DFT results

r2SCAN meta-GGA predicts that V2RhPd2Pt (space group Pmc21) has a unit cell volume (12 atoms) of 172.1 Å³ and a volume per atom of 14.34 Å³.
r2SCAN+D4 predicts that Bi2BrCl5 (space group C2/m) has a unit cell volume of 498.4 Å³, a number of atoms in the cell of 16 and a volume per atom of 31.15 Å³.
PET-OMAD-S (machine-learned potential) predicts that Ta2O5 (tantala) (space group C2/m) (remark: doubtful) has a unit cell volume (14 atoms) of 192.9 Å³.
rVV10 gives C16H14IN3S2 (space group P1) (remark: doubtful: the cell isn't fully relaxed) a unit cell volume of 401.7 Å³, a number of atoms in the cell of 36 and a volume per atom of 11.16 Å³.